Computed values

[DFT (r2SCAN)] rhombohedral Y6SeO12 (R-3): phonon free energy Fph(50 K) = 65 meV atom⁻¹, phonon free energy Fph(100 K) = 63 meV atom⁻¹, phonon free energy Fph(200 K) = 55 meV atom⁻¹, phonon free energy Fph(298 K) = 39 meV atom⁻¹, phonon free energy Fph(600 K) = -45 meV atom⁻¹, phonon free energy Fph(1000 K) = -213 meV atom⁻¹
[DFT (r2SCAN)] rhombohedral AlCu2RuSc4 (R-3m): density of states at the Fermi level = 0.56 per eV per atom
[B3PW91] tetragonal Zn2NaCsP2 (P4mm): computed energy band gap = 1.62 eV
[hybrid DFT (HSE06)] YAM (Al2Y4O9), substitutional zirconium on the yttrium site (Zr_Y), Wyckoff position 4e at (0.02, 0.1, 0.31) (remark: further charges may be stable): (+1/0) level relative to the valence band maximum = 5.42 eV, (+1/0) level's depth below the conduction band minimum = 0.62 eV, (0/-1) level relative to the valence band maximum = 5.45 eV, (0/-1) level's depth below the conduction band minimum = 0.59 eV
[hybrid DFT (HSE06)] hexagonal BN, substitutional carbon on the nitrogen site (C_N) (remark: shallow levels aren't counted): highest stable charge state = 1 e, lowest stable charge state q_min = -1 e
[r2SCAN shifted to the HSE06 gap] rhombohedral Sc2Se3 (R-3): static refractive index n(0) = 2.79, ion-clamped dielectric constant = 7.76, index of refraction at 589 nm = 3.29, long-wavelength birefringence = 0.036, optical birefringence at 589 nm = 0.010, absorption threshold for vertical transitions at α = 1 μm⁻¹ = 2.20 eV
[DFT (r2SCAN)] orthorhombic Ir3RhV2 (Cmmm): real part of the dielectric function at 633 nm = 1.7, ε2 at 633 nm = 50
[DFT (PBEsol)] tetragonal ZnCdGeSe4 (I-4), biaxial ε∥ = -4.5%, (001) plane (remark: doubtful): direction-averaged hole mass mh (harmonic mean) = 0.538 mₑ
[DFT (r2SCAN)] monoclinic ScNaSiS4 (P21/m): magnitude of the Sc quadrupole coupling constant = 17.8 MHz, highest-frequency Sc NQR line = 3.54 MHz, principal EFG component Vzz at the Si site = 1.27 ×10²¹ V/m², EFG asymmetry parameter η at the Si site = 0.74
[DFT (r2SCAN)] tetragonal TiSiC2 (P-4m2): mean atomic volume = 11.8 A^3/atom
[DFT (r2SCAN)] KNdW2O8 (C2/m), at 300 K: third-order force as a percentage of the second-order force for classical thermal displacements = 14, four-phonon scattering as a percentage of all scattering of heat-carrying phonons = 6, coherences' conductivity κC as a percentage of total lattice thermal conductivity = 10
[DFT (r2SCAN)] monoclinic Au2Ag2PtPd2 (C2/m): Pd 4d partial density of states at the Fermi level per eV per Pd atom = 0.62, Pt 5d partial density of states at the Fermi level per eV per Pt atom = 0.94, Ag 4d partial density of states at the Fermi level per eV per Ag atom = 0.051, Au 5d partial density of states at the Fermi level per eV per Au atom = 0.070
[r2SCAN+rVV10] orthorhombic InScBa2Te5 (Cmc21): slope of Eg versus pressure = -35.0 meV/GPa, computed bandgap volume deformation potential αV = 1.15 eV, computed dE_g^dir/d ln V = 0.97 eV, K = 33.0 GPa
[DFT (r2SCAN)] Hf2FeP2 (P63/mmc): mean atomic volume = 15.6 A^3/atom
[DFT (r2SCAN)] orthorhombic CuYBaS3(100) surface (Cmcm), outermost layer CuYBaS3, subsurface CuYBaS3: computed forbidden gap width at the crystal surface = 1.41 eV
[r2SCAN shifted to the HSE06 gap] cubic VBa2H6 (Fm-3m): static refractive index n(0) = 1.99, ion-clamped dielectric constant = 3.96, index of refraction at 589 nm = 2.06, Abbe number Vd = 16, absorption threshold for vertical transitions at α = 1 μm⁻¹ = 3.24 eV, computed absorption onset energy minus bandgap = 0.31 eV